With MACE-MPA-0 (machine-learned potential), we obtain for Mg$_{4}$SnGeO$_{8}$ (F$\bar{4}$3m, no. 216) a cell volume of 622.0 Å³ and a number of formula units Z of 4.
With r2SCAN, we obtain for CaLa$_{2}$SiN (P4/mmm, no. 123) a cell volume (5 atoms) of 120.7 Å³.
With SevenNet-l3i5 (machine-learned potential), we obtain for TaNb$_{2}$AsO$_{10}$ (P4mm, no. 99) a cell volume of 253.1 Å³ and a number of formula units Z of 1.
With r2SCAN, we obtain for Au4In3Sb3 (P3m1) a cell volume of 242.0 Å³, a number of formula units Z of 1 and a volume per atom of 24.20 Å³.
With r2SCAN, we obtain for ZnIn$_{14}$Sn (P4/mmm, no. 123) a cell volume of 411.4 Å³, a number of formula units Z of 1 and a volume per atom of 25.71 Å³.
With PET-OMat-S (machine-learned potential), we obtain for NbZn$_{2}$ (I4/mmm, no. 139) a cell volume of 94.14 Å³ and a number of atoms in the cell of 6.
With HSE06, we obtain for HfAg (P21/m) a cell volume (4 atoms) of 80.28 Å³.
With PBEsol, we obtain for KScSeTe (R3m) a cell volume (hexagonal axes) of 336.9 Å³ and a number of formula units Z of 3.
Calculations on Mo$_{3}$Rh (Pm$\bar{3}$n, no. 223) with MACE-MPA-0 (machine-learned potential) yield a cell volume (Z = 2) of 123.1 Å³.
With HSE06, we obtain for Al$_{2}$ZrO$_{5}$ (Cmcm, no. 63) a cell volume of 355.4 Å³ and a number of formula units Z of 4.
Calculations on CoAl$_{2}$ (Fm$\bar{3}$m, no. 225) with PBEsol yield a cell volume (12 atoms) of 175.7 Å³ and a volume per atom of 14.64 Å³.
With SCAN, we obtain for SnSiGe2 (P-4m2) a cell volume of 98.98 Å³ and a number of atoms in the cell of 4.
With PBEsol, we obtain for HgMoIr$_{2}$ (P4/mmm, no. 123) a cell volume (Z = 1) of 62.49 Å³.
With r2SCAN, we obtain for Co$_{4}$SnS$_{8}$ (F$\bar{4}$3m, no. 216) a cell volume of 924.6 Å³ and a number of atoms in the cell of 52.
With GFN1-xTB (tight binding), we obtain for Ga$_{4}$TiO$_{8}$ (C2/m, no. 12) (remark: doubtful: it relaxed to a cell whose proportions differ from the given one's by over 8%) a cell volume (26 atoms) of 299.9 Å³.
Calculations on Na$_{2}$ZnGe$_{2}$S$_{6}$ (Cc, no. 9) with r2SCAN+rVV10 yield a cell volume of 997.9 Å³ and a number of formula units Z of 4.
With HSE12s, we obtain for La$_{2}$CuAl$_{3}$ (Cm, no. 8) a cell volume of 277.4 Å³ and a number of formula units Z of 2.
With MACE-MPA-0 (machine-learned potential), we obtain for Ba$_{2}$ZrTiO$_{6}$ (Pmm2, no. 25) a cell volume of 145.0 Å³ and a number of atoms in the cell of 10.
Calculations on hcp Mg (P63/mmc) with PW91 yield a cell volume (2 atoms) of 45.74 Å³.
Calculations on Li2Zn3 (P-3m1) with HSE06 yield a cell volume of 83.30 Å³ and a number of formula units Z of 1.
With r2SCAN, we obtain for Zr2Ta6C7 (Fm-3m) a cell volume (Z = 4) of 730.8 Å³ and a volume per atom of 12.18 Å³.
With r2SCAN+U+rVV10, we obtain for VMoF$_{8}$ (P$\bar{1}$, no. 2) a cell volume of 552.8 Å³ and a number of atoms in the cell of 40.
With r2SCAN, we obtain for Y$_{2}$Pd$_{3}$AgAl$_{4}$ (P$\bar{4}$m2, no. 115) a cell volume (Z = 1) of 187.3 Å³.
Calculations on Ni4SiGe3 (Pm) with SevenNet-l3i5 (machine-learned potential) yield a cell volume of 105.7 Å³ and a number of atoms in the cell of 8.
With r2SCAN, we obtain for GeSi$_{3}$C$_{4}$ (Cm, no. 8) a cell volume (16 atoms) of 174.0 Å³ and a volume per atom of 10.87 Å³.
Calculations on Ti$_{2}$Cr$_{3}$Si (R$\bar{3}$m, no. 166) with r2SCAN yield a cell volume (hexagonal axes, Z = 3) of 238.0 Å³.
Calculations on KMo$_{5}$Se$_{2}$S$_{8}$ (P$\bar{1}$, no. 2) with revTPSS yield a cell volume (Z = 2) of 763.8 Å³.
With r2SCAN, we obtain for InAlSiS4 (I-4) a cell volume (Z = 2) of 358.7 Å³.
Calculations on sodium bromide (Cmcm, no. 63) with r2SCAN yield a cell volume of 223.6 Å³ and a number of formula units Z of 4.
Calculations on wolframite indium orthoniobate with PBEsol yield a cell volume (Z = 2) of 144.6 Å³ and a volume per atom of 12.05 Å³.
With r2SCAN, we obtain for NbTaGe (I4/mmm, no. 139) a cell volume (12 atoms) of 207.7 Å³.
With r2SCAN+rVV10, we obtain for BaIrZn3 (Imma) a cell volume (Z = 4) of 442.4 Å³.